According to r²SCAN, vanadium monosulfide in Cmcm has a vibrational free energy (50 K) of 45 meV/atom, a vibrational free energy (100 K) of 44 meV/atom, a vibrational free energy (200 K) of 32 meV/atom, a vibrational free energy (298 K) of 12 meV/atom, a vibrational free energy (600 K) of -92 meV/atom and a vibrational free energy (1000 K) of -288 meV/atom.
According to r²SCAN, Li3SrMnN3 in R-3 has a vibrational free energy (50 K) of 71 meV/atom, a vibrational free energy (100 K) of 70 meV/atom, a vibrational free energy (200 K) of 63 meV/atom, a vibrational free energy (298 K) of 49 meV/atom, a vibrational free energy (600 K) of -29 meV/atom and a vibrational free energy (1000 K) of -188 meV/atom.
According to r2SCAN+U+rVV10, LiAgMnI4 in I-4 has a vibrational free energy (50 K) of 18 meV/atom, a vibrational free energy (100 K) of 9 meV/atom, a vibrational free energy (200 K) of -25 meV/atom, a vibrational free energy (298 K) of -70 meV/atom, a vibrational free energy (600 K) of -252 meV/atom and a vibrational free energy (1000 K) of -553 meV/atom.
At the r2SCAN+U level, ZnV3O7 in P-1 shows a vibrational free energy (50 K) of 71 meV/atom, a vibrational free energy (100 K) of 70 meV/atom, a vibrational free energy (200 K) of 62 meV/atom, a vibrational free energy (298 K) of 47 meV/atom, a vibrational free energy (600 K) of -34 meV/atom and a vibrational free energy (1000 K) of -196 meV/atom.
At the r2SCAN+rVV10 level, C₈H₄O₄Sn in C2 shows a vibrational free energy (50 K) of 173 meV/atom, a vibrational free energy (100 K) of 171 meV/atom, a vibrational free energy (200 K) of 164 meV/atom, a vibrational free energy (298 K) of 153 meV/atom, a vibrational free energy (600 K) of 96 meV/atom and a vibrational free energy (1000 K) of -20 meV/atom.
At the r2SCAN+U+rVV10 level, Cs₄FeO₃ in P-1 shows a vibrational free energy (50 K) of 29 meV/atom, a vibrational free energy (100 K) of 22 meV/atom, a vibrational free energy (200 K) of -5 meV/atom, a vibrational free energy (298 K) of -42 meV/atom, a vibrational free energy (600 K) of -198 meV/atom and a vibrational free energy (1000 K) of -464 meV/atom.
At the r2SCAN+U level, CrGeSbO6 in P42nm shows a vibrational free energy (50 K) of 81 meV/atom, a vibrational free energy (100 K) of 80 meV/atom, a vibrational free energy (200 K) of 74 meV/atom, a vibrational free energy (298 K) of 63 meV/atom, a vibrational free energy (600 K) of -6 meV/atom and a vibrational free energy (1000 K) of -150 meV/atom.
At the r²SCAN level, gallium tantalate in Pna2₁ shows a vibrational free energy (50 K) of 71 meV/atom, a vibrational free energy (100 K) of 70 meV/atom, a vibrational free energy (200 K) of 62 meV/atom, a vibrational free energy (298 K) of 47 meV/atom, a vibrational free energy (600 K) of -34 meV/atom and a vibrational free energy (1000 K) of -196 meV/atom.
According to r2SCAN+U, cobalt(III) oxide in Pbca has a vibrational free energy (50 K) of 91 meV/atom, a vibrational free energy (100 K) of 90 meV/atom, a vibrational free energy (200 K) of 87 meV/atom, a vibrational free energy (298 K) of 78 meV/atom, a vibrational free energy (600 K) of 21 meV/atom and a vibrational free energy (1000 K) of -107 meV/atom.
At the r²SCAN level, LaAl(BO₃)₂ in R-3 shows a vibrational free energy (50 K) of 101 meV/atom, a vibrational free energy (100 K) of 99 meV/atom, a vibrational free energy (200 K) of 92 meV/atom, a vibrational free energy (298 K) of 80 meV/atom, a vibrational free energy (600 K) of 11 meV/atom and a vibrational free energy (1000 K) of -130 meV/atom.
According to r²SCAN, CuAl₅Se₈ in P-42m has a vibrational free energy (50 K) of 37 meV/atom, a vibrational free energy (100 K) of 33 meV/atom, a vibrational free energy (200 K) of 15 meV/atom, a vibrational free energy (298 K) of -13 meV/atom, a vibrational free energy (600 K) of -140 meV/atom and a vibrational free energy (1000 K) of -368 meV/atom.
At the r²SCAN level, CaIr2P2 in P3221 shows a vibrational free energy (50 K) of 43 meV/atom, a vibrational free energy (100 K) of 40 meV/atom, a vibrational free energy (200 K) of 25 meV/atom, a vibrational free energy (298 K) of 0.0 meV/atom, a vibrational free energy (600 K) of -117 meV/atom and a vibrational free energy (1000 K) of -329 meV/atom.